Computed values

Formula, Space group, Case, Functional, Remark, Result
tetragonal SrMgAg2Al, "I-4m2, No. 119", -, r2SCAN, -, C_abs/V of a small sphere in water (400–700 nm) 30 μm²/μm³; C_abs/V of a small sphere in water (700–1350 nm) 2.8 μm²/μm³
orthorhombic URuB4, "Cmmm, No. 65", Ru-99 Mossbauer data, r2SCAN, -, Ru Mössbauer isomer shift with respect to ruthenium metal -0.19 mm/s; electric quadrupole interaction parameter eQV_zz for ruthenium 0.17 mm/s; main component Vzz of the EFG tensor at Ru 2.18 ×10²¹ V/m²; asymmetry parameter η of the Ru EFG tensor 0.62
SmMgPd, P-62m, -, r2SCAN, -, "electron-phonon coupling strength 0.56; Σλ_ν/λ for the three lowest phonon branches (ν = 1–3) 28 %; superconducting transition temperature neglecting 4f magnetic moments 1.2 K; anisotropic superconducting Tc neglecting 4f magnetic moments 1.3 K; Tc (McMillan, no 4f moments) 1.4 K; Tc (Allen-Dynes, no 4f moments) 1.4 K"
monoclinic K5Bi2F12, "C2/m, No. 12", -, r2SCAN, -, electron occupation of the 3p subshell per potassium atom 6.0; K 3p-band center vs. EF (occupied states) -11.44 eV; electron occupation of the 6s subshell per bismuth atom 1.7; Bi 6s-band center vs. EF (occupied states) -7.62 eV; electron occupation of the 6p subshell per bismuth atom 1.0; Bi 6p-band center vs. EF (occupied states) -4.40 eV
Mg3Zn3GeO8, C2/m, -, PBEsol, -, lowest q = 0 optical phonon frequency ν_opt (minus sign if imaginary) 89.78 cm⁻¹; mean clamped-ion dielectric constant 3.942; long-wavelength refractive index n∞ averaged over polarisation directions 1.986
rhombohedral Pt4B (10-11) surface, "R-3m, No. 166", 2 Pt termination above B, r2SCAN, -, vertical relaxation of surface platinum (negative towards the centre of the slab) -0.25 angstrom
amorphous Al80Si12B8 oxynitride with 27% N, -, -, r2SCAN+rVV10, a learned potential made the glass, density (d) 3.041 g/cm3; elastic modulus (E) 163.923 GPa; average coordination number of the cations 4.250; mean bond length ⟨d⟩ 1.793 angstrom; energy of formation ΔEf -2.571 eV per atom
trigonal Li2Hf(BO3)2, "P-3, No. 147", -, r2SCAN+rVV10, -, cohesive energy with SOC 6.42 eV per atom